DFT results

P63/mmc Cr2AlC(0001) on F-43m Li2AgSb(110)
functional: r2SCAN+rVV10
remark: this method failed a lab check: work of separation
work per unit area to separate the interface into two free surfaces: 2.60 J/m2

rutile GeO2 (space group P42/mnm), N on O's site next to a vacancy of O
functional: DFT-HSE06
binding energy (energy cost of separating the pair) for E_F = E_v + E_g/2: 1.06 eV
binding energy (energy cost of separating the pair) for n-type limit, E_F = E_c: 0.38 eV
binding energy (energy cost of separating the pair) for neutral pair from neutral constituents: 0.95 eV

La2Si2O7 glass, C incorporated on the O site, site average
functional: DFT-HSE06
remark: this method missed its lab check; a learned potential made the glass
unrelaxed charge transition level from E_VBM, +2 → +1 in the +2 geometry: 4.22 eV
vertical (Franck–Condon) +2 → +1 transition level below the CBM: 1.60 eV
unrelaxed charge transition level from E_VBM, +1 → +2 in the +1 geometry: 0.70 eV
vertical (Franck–Condon) +1 → +2 transition level below the CBM: 5.13 eV
unrelaxed charge transition level from E_VBM, +1 → 0 in the +1 geometry: 4.62 eV
vertical (Franck–Condon) +1 → 0 transition level below the CBM: 1.21 eV

Y3CrAl3Sn2 (space group P-62m), 119Sn Mössbauer spectrum
functional: DFT-r2SCAN
isomer shift at Sn nuclei (CaSnO3 or SnO2 standard): 1.78 mm/s
quadrupole splitting ΔE_Q of Sn: 1.05 mm/s
V_zz at the Sn nucleus: -12.7 ×10²¹ V/m²
quadrupole asymmetry parameter for tin: 0.00

Y6Zn5Si (space group Cmmm)
functional: DFT-r2SCAN
D(E_F): 0.80 per eV per atom

PtRhSi (space group F-43m)
functional: DFT-HSE06
theoretical E_gap: 0.00 eV

ScHf2Cr9 (space group R-3m)
functional: DFT-r2SCAN
E_f: 0.28 eV/atom

SrCu8As4 (space group I4/m)
functional: DFT-r2SCAN
unscreened Drude plasma energy: 3.32 eV
smallest principal value of unscreened ħω_p: 2.44 eV
lowest plasmon energy ħω_pl: 15.12 eV
absorptance averaged over the solar spectrum in the opaque limit: 52 %
luminous transmittance of a 10 nm thick film: 28 %
bandwidth of hyperbolic dispersion: 0.00 eV

Ba2RhPd (space group R-3m)
functional: DFT-r2SCAN
remark: the magnetic order is undecided
magnetic moment per atom: 0.15 μB/atom

Ca2SnO4 (space group Pbam)
functional: DFT-r2SCAN
temperature derivative of thermal pressure in the a direction at 300 K: 3.9 MPa/K
b-axis thermal pressure coefficient at 300 K: 3.5 MPa/K
c-axis thermal pressure coefficient at 300 K: 3.8 MPa/K

titanium dioxide (TiO2) (space group C2/m), (11-1)-oriented surface, on: cation
functional: r2SCAN+U
H2O adsorption energy (ΔE_ads) at a cationic metal or metalloid center: -0.91 eV
NH3 adsorption energy (ΔE_ads) at a cationic metal or metalloid center: -1.18 eV
cation-site adsorption energy of H2O relative to that of NH3: 0.26 eV

AuAsO3 (space group C2/m), holes
functional: HSE06 with spin–orbit coupling
(PF/τ)_max (300 K): 4.1 ×10¹⁰ W/(m K² s)
(PF/τ)_max (600 K): 11 ×10¹⁰ W/(m K² s)
(PF/τ)_max (900 K): 20 ×10¹⁰ W/(m K² s)

MnP4O11 (space group P21/c)
functional: r2SCAN+U
elastic tensor component C44: 29.2 GPa
elastic tensor component C55: 26.6 GPa
elastic tensor component C66: 31.5 GPa
elastic tensor component C15: 3.8 GPa
elastic tensor component C25: 8.6 GPa
elastic tensor component C35: 17.1 GPa

Cs3LiTi7O16 (space group P1), F incorporated on the O sublattice, site 1a: 0.15 0.44 0.23
functional: r2SCAN with HSE06 band edges
remark: further charges may be stable; Its formation energy is below zero at every Fermi level, so either the crystal takes up this defect in bulk, or a competing phase that would limit it isn't listed
ZPL energy for hole capture by the 0 charge state: 3.68 eV
reorganization energy for hole capture by the q = 0 defect: 0.93 eV
mean energy of the phonons coupled to hole capture by a centre of charge 0: 80 meV
lower bound on the electron–phonon coupling strength (Huang–Rhys S) for hole capture at defect charge 0: 11.5
crossing-point barrier for nonradiative multiphonon hole capture by the center in charge state 0: 2.05 eV
vertical emission energy for radiative hole capture by the 0 state: 2.75 eV

KAgHgSe2 (space group C2/m)
functional: r2SCAN+rVV10
electron effective mass along b: 0.090 mₑ
electron effective mass along a direction 14° from [101]: 0.22 mₑ
electron effective mass along a direction 19° from [10−1]: 0.48 mₑ

Al3.733Y0.267C3 (space group R-3m), chemically disordered alloy
functional: DFT-r2SCAN
remark: The semilocal gap was 0.06 eV narrower at other k-points than at the end members' valleys, so the gap is too wide by about that
mean atomic volume: 12.0 Å³/atom